First-principles data

Task: estimate the r2SCAN meta-GGA result for P on Ge's site next to a vacancy of Si in zinc-blende SiGe (F-43m) (an ordered alloy).
Answer: E_bind (P_{Ge}[+] + V_{Si}[0] ⇌ (P_{Ge}-V_{Si})[+], positive if bound) 0.78 eV, E_bind (P_{Ge}[+] + V_{Si}[-] ⇌ (P_{Ge}-V_{Si})[0], positive if bound) 1.01 eV, E_bind (P_{Ge}[+] + V_{Si}[2-] ⇌ (P_{Ge}-V_{Si})[-], positive if bound) 1.37 eV and E_bind (P_{Ge}[+] + V_{Si}[3-] ⇌ (P_{Ge}-V_{Si})[2-], positive if bound) 1.58 eV

Q: What does r2SCAN meta-GGA give for monoclinic AgInGa4 (#12)?
A: The formation energy per atom is 0.08 eV per atom.

Q: What does r2SCAN meta-GGA give for orthorhombic Er5Pt4 (#62)?
A: The erbium 5d density of states at the Fermi energy per eV per erbium atom is 0.73 and the platinum 5d density of states at the Fermi energy per eV per platinum atom is 0.13.

Task: estimate the r2SCAN meta-GGA result for tetragonal NaMnAs (#129) (at 300 K).
Answer: lattice thermal conductivity κL of an individual 100 nm crystallite along the a axis 4.2 W/mK, grain-interior phonon thermal conductivity parallel to b at 100 nm grain size 4.2 W/mK and grain-interior phonon thermal conductivity parallel to c at 100 nm grain size 1.7 W/mK

Task: estimate the r2SCAN meta-GGA result for cubic Ti6PdGe (#200) (remark: metallic, and in good metals electrons carry most of the heat).
Answer: B/G 2.20, vl 6.02 km/s, shear-wave speed cs 3.20 km/s, average acoustic velocity 3.58 km/s, Debye temperature θD 423 K and κph,min 1.1 W/mK

Task: estimate the r2SCAN with HSE06's shift result for amorphous silicon tantalum hafnium oxide (Si0.37Ta0.33Hf0.3O2.165) (remark: a learned potential made the glass).
Answer: calculated band gap energy by the Tauc method 5.140 eV and n(633 nm) 1.851

Task: estimate the HSE06 hybrid DFT result for rhombohedral Hf4VC5 (#166).
Answer: N(E) within ~0.4 eV of EF 0.189 states/eV per atom

Task: estimate the r2SCAN meta-GGA result for orthorhombic Sn5C (#51).
Answer: ρ 5.42 g/cc, E_hull (compound itself excluded from the hull) 84 meV/atom, cohesive energy Ec 3.90 eV per atom and total DOS at the Fermi energy 0.15 per eV per atom

Q: What does r2SCAN-L give for orthorhombic W3S8O (#65) (at 8 GPa)?
A: The N(E) within ~0.4 eV of EF is 0.503 states/eV per atom.

Task: estimate the DFT (PBEsol) result for the neutral C_{i} defect in hexagonal SrPt6Ga4 (#187) (33-atom cell, from the pure elements).
Answer: defect formation enthalpy ΔHf 3.29 eV

Task: estimate the r2SCAN meta-GGA result for monoclinic BiP3O9 (#14).
Answer: per-atom electron population of the occupied Bi(6s) states 1.9, occupied Bi 6s band centre relative to the VBM -7.34 eV, per-atom electron population of the occupied Bi(6p) states 1.1, occupied Bi 6p band centre relative to the VBM -4.97 eV, per-atom electron population of the occupied P(3p) states 1.1 and occupied P 3p band centre relative to the VBM -5.91 eV

Q: What does DFT (PBEsol) give for Ti6InSn (Pmm2)?
A: The volume is 17.4 Å³ per atom.

Q: What does r2SCAN meta-GGA give for hexagonal Au2Ga2Al (#194)?
A: The EFG Vzz (Ga) is -2.24 ×10²¹ V/m², the EFG asymmetry (Ga) is 0.00, the abs(CQ) for Ga is 9.25 MHz, the highest zero-field quadrupole resonance frequency of the Ga nuclei is 4.63 MHz, the EFG Vzz (Al) is 1.49 ×10²¹ V/m² and the EFG asymmetry (Al) is 0.00.

Task: estimate the r2SCAN+rVV10 result for monoclinic LaPuNIBr2 (#12).
Answer: per-atom electron population of the occupied Br(4p) states 5.2 and occupied Br 4p band centre relative to the VBM -4.05 eV

Task: estimate the HISS result for Heusler ZrPd2Sn.
Answer: volume 17.7 Å³ per atom

Task: estimate the HSE06 hybrid DFT result for Mo2Cr3Fe (R-3m) (+3% uniaxial strain along [11-20], other dimensions held).
Answer: lowest optical phonon frequency at Γ (imaginary shown as negative) 72.69 cm⁻¹

Task: estimate the r2SCAN meta-GGA result for tetragonal FeSb2 (#140).
Answer: smallest iron–iron separation d_min 2.79 angstrom and first-neighbor distance r(Fe–Sb) 2.87 angstrom

Q: What does r2SCAN meta-GGA give for tetragonal SrPdIn6 (#123)?
A: The Re(ε) at 633 nm is -9.6 and the imaginary dielectric function ε2(633 nm) is 25.

Q: What does r2SCAN meta-GGA give for trigonal In3C2F (#143)?
A: The magnetic moment per atom is 0.00 Bohr magnetons per atom.

Task: estimate the r2SCAN meta-GGA result for rhombohedral NaZnHSe (#166) (at 300 K).
Answer: lattice thermal conductivity κL in the a direction 2.3 W/mK, κph ∥ b 2.3 W/mK and lattice thermal conductivity along the c axis 1.0 W/mK

Q: What does r2SCAN meta-GGA give for orthorhombic TaRh6Pt5 (#65)?
A: The electronic density of states N(EF) with SO coupling is 1.06 per eV per atom and the cohesion energy calculated with SO coupling is 5.68 eV per atom.

When LuSi (Cmcm) is measured, a = 4.15, c = 3.75 Å (on the paper's own axes).
Q: What does DFT (PBEsol) give for LuSi (Cmcm)?
A: The lattice parameter a is 4.096 angstrom, the lattice constant b is 10.155 angstrom and the unit-cell parameter c is 3.722 angstrom.

Task: estimate the r2SCAN meta-GGA result for hexagonal BaLa2Au6 (#191) (remark: metallic, and in good metals electrons carry most of the heat).
Answer: B/G 4.76, vl 2.82 km/s, shear-wave speed cs 1.14 km/s, average acoustic velocity 1.30 km/s, Debye temperature θD 131 K and κph,min 0.33 W/mK

Q: What does r2SCAN meta-GGA give for a (100)-oriented surface of antiperovskite Ti3AlN (top layer TiAl, then Ti2N)?
A: The workfunction is 4.04 eV.